| formula | symmetry | functional | bulk modulus [GPa] |
|---|---|---|---|
| CsHgP | P63/mmc, hexagonal | r²SCAN+rVV10 | 35 |